Calculated properties

## Ba2CoO4 in Cmcm
DFT (r2SCAN) results
net magnetic moment: 0.00 μB per formula unit

## Lu2TeO6 in P2_12_12
DFT-PBE results
M_tot: 0.00 μB per formula unit